DFT results

C10H8O6Zn in C2/c / r²SCAN+rVV10 shifted to the HSE06 gap / onset of direct absorption at 1 per μm: 3.43 eV / calculated onset above band gap: 0.03 eV / onset of direct absorption at 10 per μm: 3.44 eV / direct absorption at 589 nm: 0.00 per μm / efficiency of an ideal solar cell 0.5 μm thick by direct absorption: 1.4 %
C₁₆H₁₅CdClN₂O₂S in No. 2 / r²SCAN+rVV10 shifted to the HSE06 gap / calculated onset above band gap: 0.08 eV / onset of direct absorption at 10 per μm: 2.81 eV / direct absorption at 589 nm: 0.00 per μm / efficiency of an ideal solar cell 0.5 μm thick by direct absorption: 8.5 %
AgInGa4Te8 in C2, (001) surface, ending in Te over AgGa, from the bulk band edges / HSE06 / surface electron affinity: 5.0 eV
Pa₂PbSe₆ in No. 162 / r²SCAN+rVV10 / energy above hull: 43 meV/atom / cohesive energy: 4.94 eV/atom / density: 6.77 g/cm³ / formation energy with spin-orbit coupling: -1.261 eV/atom
V₂PaLaO₈ in No. 82 / r2SCAN / magnetisation: 0.15 T
ordered Bi₂Se₁.₅S₁.₅ in No. 26, missing Bi atom, 2a site at (0, 0.09, 0) / HSE06 / transition level above valence band (+3/+1): 0.52 eV / transition level below conduction band (+3/+1): 1.16 eV
Zr₆N₅ in No. 123 / anisotropic Eliashberg theory in PBEsol / superconducting temperature by anisotropic Eliashberg theory: 12.5 K
V₂TiBaO₈ in No. 12 / r2SCAN / volume: 15 Å³/atom
HfMgBi₂O₆ in No. 146, at T = 300 K / r2SCAN / lattice thermal conductivity: 2.5 W/(m K) / isotopically pure lattice thermal conductivity: 2.5 W/(m K) / lattice thermal conductivity in 100 nm grains: 1.8 W/(m K) / lattice thermal diffusivity: 1.0 mm²/s / isochoric heat capacity: 2.50 MJ/(m³ K) / heat capacity weighted anharmonic linewidth percent of frequency: 5.0
ordered Mg₀.₅Hg₀.₅O in No. 166 / SevenNet-0 (machine-learned potential) / elastic constant C44: 2.19 GPa / Poisson's ratio (Hill average): 0.383
MgIn2TiO6 in R3 / r2SCAN / vibrational free energy (50 K): 66 meV/atom / vibrational free energy (100 K): 65 meV/atom / vibrational free energy (200 K): 57 meV/atom / vibrational free energy (298 K): 42 meV/atom / vibrational free energy (600 K): -40 meV/atom / vibrational free energy (1000 K): -205 meV/atom
TaMnIrZn in I-4m2 / r2SCAN / states at the Fermi level: 0.10 per eV per atom
AlGa₄N₄As in No. 119, P = 5 GPa / r²SCAN-L / volume: 13 Å³/atom
Bi₂Ba₅O₂ in No. 123, electron transport / r²SCAN + spin-orbit coupling (remark: The undoped crystal's own electrons and holes change the coefficient by 10 μV/K or more up to 10¹⁸ per cm³ at 300 K, up to 10¹⁹ at 600 K and up to 10²⁰ at 900 K, and the second set's often at heavier doping and lower temperature too. Those values, of which some even have their sign reversed, hang on the gap, and on giving electrons and holes the same relaxation time. r2SCAN usually makes a gap too narrow. HSE06 gives these bands a gap of 0.16 eV) / Seebeck coefficient at 600 K (doping 1e+18 per cm³): -6 μV/K / Seebeck coefficient at 600 K (doping 1e+19 per cm³): -115 μV/K / Seebeck coefficient at 600 K (doping 1e+20 per cm³): -92 μV/K
ordered zinc-blende In₀.₅Ga₀.₅As, diffusion of interstitial Br, q=-1 / RPA+ on HSE06's orbitals (remark: The program warned of gap_may_close; not checked against measurements) / migration barrier (within the (0 0 1) plane): 1.00 eV
CuRuF6 in P-1, at 300 K / r2SCAN / median speed (heat carriers along the best direction): 2.5 km/s / median lifetime (heat carriers along the best direction): 6.6 ps